PBEsol on HSE06 bands + spin-orbit coupling gives cubic LiZrPtIn intermetallic [F-43m, No. 216] a mean mobility of electrons over crystal directions at room temperature of 37.75 cm²/(V s), an electron mobility μ_n (avg. in strained plane, T = 300 K) of 37.75 cm²/(V s), a μ_e,⊥(300 K) along the strain-plane normal of 37.75 cm²/(V s), a hole mobility at room temperature averaged over x, y and z of 38.06 cm²/(V s), a hole mobility at room temperature averaged over directions in the strained plane of 38.06 cm²/(V s) and a μ_p normal to the strained plane at room temperature of 38.06 cm²/(V s).

PBEsol on HSE06 bands + spin-orbit coupling predicts that trigonal BGaAlP3 [P3m1, No. 156] has a mean mobility of electrons over crystal directions at room temperature of 136.5 cm²/(V s), an electron mobility perpendicular to the c axis at room temperature of 142.1 cm²/(V s), a mobility of electrons parallel to the c axis at room temperature of 125.3 cm²/(V s), a hole mobility at room temperature averaged over x, y and z of 255.2 cm²/(V s), a μ_h (⊥ c, 300 K) of 338.9 cm²/(V s) and a μ_h (∥ c, 300 K) of 87.71 cm²/(V s).